r²SCAN predicts that CaPt2Si2 (#139) has a principal component of the electric field gradient at the calcium site of -0.85 ×10²¹ V/m², an EFG asymmetry (Ca) of 0.00, a magnitude of C_Q(Ca) of 0.839 MHz, a maximum calcium nuclear quadrupole resonance (NQR) frequency of 0.180 MHz and an EFG asymmetry (Si) of 0.00.
r²SCAN predicts that AuAlCr4S8 (#216) (at T = 600 K) has a third-order anharmonic force in classically sampled thermal configurations as a percent of the harmonic force of 24, a 100 × τ_4ph⁻¹/τ_total⁻¹ for heat-carrying modes of 21 and a coherence contribution to lattice thermal conductivity in percent of 13.
PET-MAD-S 1.6 (machine-learned potential) predicts that CaAg2Ga4 (I4/mmm) (remark: without LO-TO splitting) has an ω_max(Γ) of 228 cm⁻¹.
HSE gives PdAuAgIn (#119) a frequency of the lowest Γ-point optical mode (negative values denote imaginary frequencies) of 85.56 cm⁻¹.